r2SCAN+U gives MnNbO₆Sr₂ in I4/m a conventional cell volume (Z = 2) of 250.0 Å³.

MACE-MPA-0 (machine-learned potential) predicts that Ag₂PdSn in Pm has a unit-cell volume of 146.6 Å³ and a number of formula units Z of 2.

PET-MAD-S 1.6 (machine-learned potential) gives InLa₃Mg₂ in P4/mmm a cell volume V (Z = 1) of 188.1 Å³ and a volume per atom of 31.35 Å³.

PBEsol gives TaSiGe in P3112 a unit cell volume of 135.2 Å³ and a number of formula units Z of 3.

HSE12 predicts that SiY₂Zn in Amm2 has a unit cell volume of 184.4 Å³ and a number of formula units Z of 2.

r2SCAN+U gives HgCr2(P2O7)2 in P-1 a volume of the conventional unit cell (Z = 1) of 251.8 Å³.

rigid-ion Morse (force field) predicts that SrBaZr2O6 in P4/mmm has a unit-cell volume (10 atoms) of 145.8 Å³.

r2SCAN+U+rVV10 gives Br₈Co₂CsSb in R3̄ a conventional cell volume (hexagonal axes) of 1144 Å³, a number of atoms in the cell of 36 and a volume per atom of 31.78 Å³.

PBE+D3 gives wurtz-stannite Cu₂S₄SiZn a unit cell volume of 282.6 Å³ and a number of formula units Z of 2.

r2SCAN+rVV10 predicts that CsScTe2 in R-3m has a unit cell volume (hexagonal axes) of 425.3 Å³ and a number of atoms in the cell of 12.

HSE06 predicts that Mg2InN in P63/mmc has a unit cell volume (8 atoms) of 136.9 Å³.

r²SCAN predicts that Ca(O2)2 in P42/mnm has a volume of the conventional unit cell of 150.1 Å³ and a number of atoms in the cell of 10.

LAK predicts that O₃W in Pm3̄m has a unit cell volume of 55.58 Å³ and a number of formula units Z of 1.

r2SCAN+U+rVV10 predicts that Cl₄MnZn in Fdd2 has a conventional cell volume of 1018 Å³ and a number of atoms in the cell of 48.

MS2 predicts that SrNi2B2N in I4/mmm has a unit cell volume of 134.1 Å³, a number of atoms in the cell of 12 and a volume per atom of 11.18 Å³.

WC predicts that AuCu3-type Sn₃Y in Pm3̄m has a cell volume V (Z = 1) of 100.8 Å³.